formula, symmetry, method, mean distance from the Ga site to its first shell of neighbours [Å]
Ga5N2PSbAs, Cm, PBEsol, 2.158